[derived from AMSET without the carriers' screening of phonons (r2SCAN's bands fitted to HSE06's, with spin-orbit coupling), and from the phonons' Boltzmann equation (r2SCAN)] Zn2Ba2Sb2O (space group P63/mmc): ZT_max (p-type, T = 600 K, κph scaled from 300 K) = 0.2063